r2SCAN gives an isolated Cu impurity in CeZn₃ (Pnma, no. 62) (remark: it replaces Zn) a solution energy at the solubility limit of 0.14 eV and a solute relaxation volume of -2.8 Å³ per solute atom.